Calculated properties

| Formula | Space group | Method | Bulk modulus B [GPa] |
|---|---|---|---|
| tetragonal TaAuPtNi | I-4m2 | PET-OMat-S (machine-learned potential) | 220 |
| monoclinic CoNiCu8 | P2/m | SevenNet-l3i5 (machine-learned potential) | 178 |
| monoclinic TiPd2Au4 | C2/m | r²SCAN | 169 |
| orthorhombic PbCdUO6 | Pmma | r²SCAN | 135 |
| CaY2Ir2GeSi2 | Cmcm | r²SCAN | 105 |
| 2-MnP4 | - | r²SCAN | 145 |
| tetragonal Zr4NiAg | P4/mcc | EAM (force field) | 107 |
| Ba2CuGe2O7 | P-421m | r2SCAN+U | 83 |
| orthorhombic La2Cu5Al5 | Pmmm | r²SCAN | 101 |
| rhombohedral Sr2IrZn | R3m | MACE-MPA-0 (machine-learned potential) | 25 |
| rhombohedral CdZn6S7 | R3m | PBE0 | 73 |
| tetragonal La5Sn2Bi | I4/mcm | r²SCAN | 43 |